Task: estimate the DFT (r2SCAN) result for MnFe3 in P6_3/mmc.
Answer: volume 12 Å³ per atom